Within Boltzmann equation in PBEsol, CaRu2H6 (space group Pnma) (temperature: 300) is found to have a mean width of the phonons, as a share of their frequency, at 300 K by the Boltzmann equation in PBEsol of 20.30 %.